First-principles data

formula; space group; theory; result
NbV₂; #227; PBE; "unit cell volume 366.0 Å³; number of atoms in the cell 24"
LaNiO3; Imma; PBEsol; "unit cell volume 218.7 Å³; number of formula units Z 4"
Cs2GeCl3Br; Fmm2; GAM; "unit cell volume 1047 Å³; number of formula units Z 4"
Ag₂ZnSiTe₄; #121; r2SCAN+rVV10; "unit cell volume 471.7 Å³; number of atoms in the cell 16"
CuAl; #156; PBEsol; unit cell volume (4 atoms) 54.05 Å³
Ta₁₁Nb; #65; r²SCAN; unit cell volume (Z = 2) 433.2 Å³
RbSnSb; R3m; PBEsol; "unit cell volume (hexagonal axes) 342.5 Å³; number of atoms in the cell 9"
Ca₂HfBiO₆; #12; r²SCAN; "unit cell volume 276.4 Å³; number of formula units Z 2"
Ti₁₅Cd₆Bi₂As; #69; PET-MAD-S 1.6 (machine-learned potential); unit cell volume (Z = 4) 1734 Å³
Sn₃As₂Se₅S; #1; HSE06; "unit cell volume 310.4 Å³; number of atoms in the cell 11; volume per atom 28.21 Å³"
Ti₃Rh; #63; HSE06; unit cell volume (16 atoms) 249.1 Å³
platinum diantimonide (PtSb₂); #225; r²SCAN; unit cell volume (12 atoms) 287.2 Å³
ZnSi₂O₅; #58; r²SCAN; unit cell volume (Z = 4) 350.1 Å³
C₂₀H₁₈N₄O₁₅P₂V₄; #2; r2SCAN+rVV10; "unit cell volume 649.5 Å³; number of formula units Z 1"
TaNbMnB₄; #44; r²SCAN; unit cell volume (14 atoms) 136.1 Å³
La₂WO₅(O₂); #62; r2SCAN+rVV10; "unit cell volume (Z = 4) 515.6 Å³; volume per atom 12.89 Å³"
MgHgS2; Pna21; HSE06; "unit cell volume 387.9 Å³; number of atoms in the cell 16"
ScCu2; I4/mmm; B3LYP; "unit cell volume 94.26 Å³; number of formula units Z 2"
Cd2SSe; R3m; MACE-MPA-0 (machine-learned potential); "unit cell volume (hexagonal axes) 338.5 Å³; number of formula units Z 3; volume per atom 28.21 Å³"
chalcopyrite AgTlSe2; I-42d; CAM-B3LYP; unit cell volume (16 atoms) 473.1 Å³
YSc3Pt4Bi4; P-43m; PET-OMat-S (machine-learned potential); "unit cell volume 286.1 Å³; number of formula units Z 1"
GeSn₂S₃Se₃; #146; r2SCAN+rVV10; "unit cell volume (hexagonal axes) 635.8 Å³; number of formula units Z 3; volume per atom 23.55 Å³"
Hg3Zn2Se2Te3; Imm2; SevenNet-0 (machine-learned potential); "unit cell volume 622.4 Å³; number of atoms in the cell 20"
Sr2CdSb2; Cmc21; HSE06; "unit cell volume 681.6 Å³; number of formula units Z 4"